Simulation summary

rhombohedral Ba3Pd7B2 in R-3m, no. 166 | r2SCAN meta-GGA | calculated band-gap energy: 0.00 eV
monoclinic Ni3Ag2Cu2 in C2/m, no. 12 | MACE-MPA-0 (machine-learned potential) | formation energy per atom: 0.12 eV/atom
tetragonal Ag2ZnI4 in I-42m, no. 121 | r²SCAN+rVV10 | V/N: 35.2 Å³/atom
Fd-3m Co3O4(110) on R3c BiFeO3(11-20) | r²SCAN+rVV10 | work of separation: 2.90 J m-2 | shortest interatomic distance across the interface: 1.88 angstrom | interfacial dipole shift: -0.0884 eV